Calculated properties

| Compound | Space group | Method | Result |
|---|---|---|---|
| Zr5O2N5 | Cm | r2SCAN | Zr 4d PDOS at EF (states/eV/Zr atom) 0.16; O 2p PDOS at EF (states/eV/O atom) 0.016; N 2p PDOS at EF (states/eV/N atom) 0.040 |
| Mg4InGa3 | P4/mmm | r2SCAN | In 5s PDOS at EF (states/eV/In atom) 0.083; In 5p PDOS at EF (states/eV/In atom) 0.36; Ga 4s PDOS at EF (states/eV/Ga atom) 0.10; Ga 4p PDOS at EF (states/eV/Ga atom) 0.34 |